{"formula": "GeSi3O8", "sg": "P321", "xc": "rigid-ion Morse (force field)", "cell volume [Å³]": 422.6, "number of atoms in the cell": 24}
{"formula": "ZnMg3SeTe2S", "sg": "Pm", "xc": "PBEsol", "unit cell volume (8 atoms) [Å³]": 218.2}
{"formula": "Cd5BeS3Se3", "sg": "P3m1", "xc": "SevenNet-l3i5 (machine-learned potential)", "conventional cell volume (Z = 1) [Å³]": 313.1}
{"formula": "MgZnSb2O7", "sg": "C2", "xc": "r²SCAN+D3(BJ)-ATM", "cell volume (Z = 2) [Å³]": 299.6}
{"formula": "CuIn2", "sg": "Fm-3m", "xc": "r²SCAN-L", "unit cell volume [Å³]": 255.8, "number of atoms in the cell": 12}
{"formula": "MgHgIn4Se8", "sg": "R3m", "xc": "r²SCAN+rVV10", "cell volume (hexagonal axes) [Å³]": 1092, "number of formula units Z": 3}
{"formula": "InGa2BAs2P2", "sg": "Cm", "xc": "PBEsol", "volume of the unit cell [Å³]": 322.6, "number of atoms in the cell": 16}
{"formula": "HgCd3SeTe3", "sg": "P3m1", "xc": "PBEsol", "cell volume [Å³]": 261.7, "number of formula units Z": 1, "volume per atom [Å³]": 32.71}
{"formula": "Nb5W3", "sg": "R32", "xc": "PBEsol", "conventional cell volume (hexagonal axes, Z = 3) [Å³]": 411.8}
{"formula": "MAX-phase V2GaC", "xc": "r2SCAN", "volume of the conventional unit cell (8 atoms) [Å³]": 94.24}
{"formula": "Y3Au2", "sg": "P4/mbm", "xc": "r2SCAN", "cell volume [Å³]": 252.7, "number of atoms in the cell": 10}
{"formula": "LaY3Al8", "sg": "P-4m2", "xc": "PET-OMAD-S (machine-learned potential)", "unit cell volume [Å³]": 242.9, "number of formula units Z": 1, "volume per atom [Å³]": 20.24}
{"formula": "Sr2Cu2Al", "sg": "Immm", "xc": "HSE12s", "volume of the unit cell (Z = 2) [Å³]": 260.4}
{"formula": "RbMgAuTe2", "sg": "I-4m2", "xc": "AM05", "conventional cell volume [Å³]": 308.5, "number of atoms in the cell": 10, "volume per atom [Å³]": 30.85}
{"formula": "WMo2", "sg": "Fmmm", "xc": "PET-MAD-S 1.6 (machine-learned potential)", "cell volume [Å³]": 190.5, "number of formula units Z": 4}
{"formula": "HfAl2", "sg": "Fd-3m", "xc": "r2SCAN", "cell volume V (Z = 8) [Å³]": 409.2}
{"formula": "Li2Ni2Ga2Ge", "sg": "R3m", "xc": "r2SCAN", "volume of the conventional unit cell (hexagonal axes) [Å³]": 266.1, "number of formula units Z": 3}
{"formula": "Sr3Al2In4", "sg": "C2/m", "xc": "LDA", "cell volume V [Å³]": 485.9, "number of atoms in the cell": 18}
{"formula": "K2HgCdP2", "sg": "Ibam", "xc": "r²SCAN+rVV10", "unit cell volume [Å³]": 609.8, "number of formula units Z": 4, "volume per atom [Å³]": 25.41}
{"formula": "RbNa2TaP8", "sg": "P4/nnc", "xc": "r²SCAN+rVV10", "unit cell volume [Å³]": 626.2, "number of formula units Z": 2}
{"formula": "Mg2SbTe2", "sg": "P6_3/mmc", "xc": "LDA", "cell volume (10 atoms) [Å³]": 274.5}
{"formula": "PdAuSn", "sg": "R3m", "xc": "PBEsol", "unit-cell volume (hexagonal axes) [Å³]": 180.7, "number of atoms in the cell": 9}
{"formula": "NbNI", "sg": "P4/nmm", "xc": "r²SCAN+D4", "volume of the unit cell (6 atoms) [Å³]": 153.1}
{"formula": "Ge2As2Te5", "sg": "P-3m1", "xc": "r²SCAN+rVV10", "volume of the unit cell (Z = 1) [Å³]": 245.6}
{"formula": "SrCr3Bi4O12", "sg": "Im-3", "xc": "PBE+U", "unit-cell volume [Å³]": 575.6, "number of formula units Z": 2}
{"formula": "Li3Ca2SbO6", "sg": "C2/m", "xc": "r2SCAN", "cell volume V [Å³]": 278.2, "number of atoms in the cell": 24, "volume per atom [Å³]": 11.59}
{"formula": "La2YTaO7", "sg": "Cmmm", "xc": "PBEsol", "unit cell volume [Å³]": 317.5, "number of atoms in the cell": 22, "volume per atom [Å³]": 14.43}
{"formula": "Cu3Ni2AgIn2", "sg": "R3m", "xc": "SevenNet-0 (machine-learned potential)", "unit cell volume (hexagonal axes) [Å³]": 351.4, "number of formula units Z": 3}
{"formula": "La3Cu3Bi4", "sg": "I-43d", "xc": "r²SCAN+rVV10", "conventional cell volume (Z = 4) [Å³]": 1007}
{"formula": "BaReO3", "sg": "P63/mmc", "xc": "PBEsol", "volume of the unit cell [Å³]": 147.4, "number of formula units Z": 2, "volume per atom [Å³]": 14.74}
{"formula": "sodalite-type tetracalcium trialuminate", "xc": "HSEsol", "unit cell volume [Å³]": 667.9, "number of atoms in the cell": 46}
{"formula": "CaCu5Al2", "sg": "Immm", "xc": "r2SCAN", "unit cell volume [Å³]": 249.9, "number of formula units Z": 2}